Task: estimate the r2SCAN+rVV10 result for GaAs (110)/cubic ZrO2 (110).
Answer: work of separation W_sep 0.74 J/m², smallest cross-interface atomic separation 1.80 Å and interface dipole 1.43 eV

Task: estimate the r2SCAN+rVV10 result for Ge (110)/HoAuSn (110).
Answer: work of separation W_sep 1.94 J/m², smallest cross-interface atomic separation 2.62 Å and interface dipole 0.728 eV